formula & space group & system & theory & remark & result & experiment \\
\hline
Ba3Mg3In8 & Immm & - & r²SCAN & - & imaginary part of the interband dielectric function at 0.5 eV 57; imaginary part of the interband dielectric function at 0.75 eV 34; imaginary part of the interband dielectric function at 1 eV 32; imaginary part of the interband dielectric function at 1.25 eV 37; imaginary part of the interband dielectric function at 1.5 eV 33; imaginary part of the interband dielectric function at 2 eV 26 & - \\
Sr₂MnGe₂O₇ & P4̄2₁m, tetragonal & - & r2SCAN+U & - & K_0 80 GPa & - \\
Gd₃InO₆ & R3̄, rhombohedral & for T = 600 K & r²SCAN & - & phonon thermal conductivity in the a direction inside one 100 nm grain 3.6 W/m·K; phonon thermal conductivity in the b direction inside one 100 nm grain 3.6 W/m·K; c-axis κ_ph within one 100 nm crystallite 3.0 W/m·K & - \\
SrPd₄SbP₂ & P4/mmm, tetragonal & - & r²SCAN & - & reflectivity at 450 nm 33 %; reflectivity at 550 nm 37 %; reflectivity at 633 nm 51 %; reflectivity at 650 nm 53 % & - \\
CaCd(OH)₂Cl₂ & P3m1, trigonal & - & r2SCAN+rVV10 & - & K/G 2.51; speed of sound (longitudinal) 4.70 km/s; sound velocity v_T (shear mode) 2.40 km/s; average speed of sound 2.69 km/s; Debye temperature (Θ_D) 323 K; minimum phonon thermal conductivity 0.86 W/m·K & - \\
SrO & P4/nmm & - & rVV10 & - & Γ-point frequency of the computational cell's topmost phonon branch 419.9 cm-1 & - \\
AlTi₄N₃ MAX phase & - & - & r²SCAN & - & elastic shear modulus 164 GPa; Young's modulus of elasticity 391 GPa; Poisson's coefficient ν 0.19; density 4.81 g/cm3; modulus of hydrostatic compression 212 GPa; universal anisotropy 0.01 & shear modulus = 127 GPa (polycrystal, under 1 vol% TiN), Young's modulus = 310 GPa, Poisson's ratio = 0.22, density = 4.7 g/cm³ (413 MAX phase), bulk modulus = 185 GPa (sound velocities) \\
Na₂CoTiF₈ & Cmmm, orthorhombic & - & HSE06 & - & magnitude of the largest Co magnetic moment within atomic spheres 2.56 μ_B & - \\
Zr₂IrSi₂ & C2/m, monoclinic & - & r²SCAN & - & ε′(633 nm) 8.1; imaginary relative permittivity (2nk) at 633 nm 21 & - \\
SrBeSi & P6₃/mmc, hexagonal & - & r²SCAN & - & atomic volume 22 Å³/atom & - \\
Rh₂VSn & I4/mmm, tetragonal & - & PBE0 & - & V spin moment 2.05 μ_B & - \\
W₃Mo & Cmcm, orthorhombic & - & r²SCAN & - & formation energy from the elements 0.0 eV per atom & - \\
(NH₄)₂CrCl₅·H₂O & Pnma, orthorhombic & - & r2SCAN+U+rVV10 & - & EFG tensor eigenvalue V_zz for N 0.32 ×10²¹ V/m²; EFG asymmetry parameter η at the N site 0.92; magnitude of the N quadrupole coupling constant 0.160 MHz; frequency of the uppermost N NQR line 0.157 MHz; EFG tensor eigenvalue V_zz for Cr 2.18 ×10²¹ V/m²; EFG asymmetry parameter η at the Cr site 0.54 & - \\
Fr₂AsOF₅ & I4mm, tetragonal & - & HSE06 & - & unit cell dimension a 6.457 Å; c 9.791 Å; density 5.141 g/cm3; mean nearest-neighbour (NN) spacing 2.101 Å; longest As–neighbour distance in the first coordination sphere 1.810 Å & - \\
hexagonal copper aluminum oxide (101̄0) on top of cubic gallium phosphide (110) & - & - & r2SCAN+rVV10 & - & work of interfacial separation 0.75 J/m²; minimum atom–atom distance between film and substrate 2.03 Å; interface dipole -0.44 eV & - \\
Y₂Ru₂In & Immm, orthorhombic & - & r²SCAN & - & elastic modulus c11 171 GPa; elastic modulus c12 98.0 GPa; elastic modulus c13 79.5 GPa; elastic modulus c22 191 GPa; elastic modulus c23 58.0 GPa; elastic modulus c33 147 GPa & - \\
Rb₃Tb₃TeS₈ & R3̄m, rhombohedral & - & r2SCAN+rVV10 shifted to the HSE06 gap & 4f levels left out & calculated blueshift of the absorption onset from the bandgap 0.14 eV; direct absorption onset at α = 10 μm⁻¹ 2.69 eV; direct optical absorption coefficient α at λ = 589 nm 0.00 per μm; ideal solar conversion efficiency of a 0.5 micron thick PV cell without phonon-assisted absorption 9.3 % & - \\
La₃As₂P & P3̄m1, trigonal & - & r²SCAN & - & minimum optical phonon frequency ω_min at the Γ point (imaginary modes negative) 79.17 cm-1 & - \\
ZrTaAs & I4/mmm & - & r²SCAN & - & occupation n_4d per Zr atom 3.2; normalized first moment of the occupied Zr 4d projected density of states about E_F -2.64 eV; occupation n_5d per Ta atom 4.1; normalized first moment of the occupied Ta 5d projected density of states about E_F -2.75 eV; occupation n_4s per As atom 1.5; normalized first moment of the occupied As 4s projected density of states about E_F -12.60 eV & - \\
Nb₃Sn₀.₂₅Rh₀.₇₅ & Pm3̄n, cubic & chemically disordered alloy & r²SCAN & - & mixing energy 13.0 meV atom⁻¹; regular solution parameter Ω 0.277 eV per shared site; total spin moment per atom 0.00 μB per atom; density 9.18 g/cm3; V/V_Vegard − 1 -0.1 % & - \\
tetragonal lanthanum oxychloride (001) on top of cubic germanium(110), coincidence cell 2 & - & - & r2SCAN+rVV10 & - & work of interfacial separation 0.190 J/m²; minimum atom–atom distance between film and substrate 3.09 Å; interface dipole 0.0352 eV & - \\
YSbAs2 & Pm & - & r2SCAN+rVV10 & - & volume-normalized absorption cross section of a small nanosphere in water (400–700 nm) 11 μm²/μm³; volume-normalized absorption cross section of a small nanosphere in water (700–1350 nm) 2.3 μm²/μm³ & - \\
Ba₂InP₂ & Cmc2₁, orthorhombic & - & PBEsol & - & atomic volume 31 Å³/atom & - \\
Nb2Co2GaSb & I-42d & - & r²SCAN & - & highest LO frequency of the IR-active modes 329 cm-1 & - \\
a-Si₃₁.₇B₇.₉O₃₀.₂N₃₀.₂ & - & - & r2SCAN with HSE06's shift & a learned potential made the glass & calculated Tauc optical gap 4.80 eV; refractive index at 633 nm 1.743 & - \\
TaNbW6 & P4/mmm & - & MACE-MPA-0 (machine-learned potential) & - & K_0 348 GPa & - \\
Ir₂Cu₃ & R3̄m, rhombohedral & - & r²SCAN & - & Ir 5d contribution to N(E_F) in states per eV per Ir atom 1.25; Cu 3d contribution to N(E_F) in states per eV per Cu atom 0.22 & - \\
LiTlFe₂Cl₈ & C2/m, monoclinic & - & r2SCAN+U+rVV10 shifted to the HSE06 gap & - & direct absorption onset at α = 1 μm⁻¹ 3.31 eV; calculated blueshift of the absorption onset from the bandgap 0.07 eV; direct absorption onset at α = 10 μm⁻¹ 3.47 eV; direct optical absorption coefficient α at λ = 589 nm 0.00 per μm; ideal solar conversion efficiency of a 0.5 micron thick PV cell without phonon-assisted absorption 2.2 % & - \\
MnWN₂ & P6₃/mmc, hexagonal & point defect V_Mn⁰, supercell of 32 atoms & PBEsol & - & density of states within about 0.4 eV of the Fermi energy 0.443 states/eV per atom; DOS spin polarization near E_F -7.83 %; net spin magnetisation per cell 16.75 μ_B; highest spin moment of any atom 2.257 μ_B & - \\
Mg4ZnCdS6 & C2/m & - & WC & - & atomic volume 18 Å³/atom & - \\
K₂TiO₃(311) surface & Cmcm, orthorhombic & - & r²SCAN & - & specific surface energy 0.6 J/m² & - \\
a-IGTO (Sn:In:Ga = 43:33:24) & - & - & r2SCAN+rVV10 & a learned potential made the glass; this method failed its lab check; its conductivities tend to be low & κ_AF at 600 K 0.937 W/m·K & - \\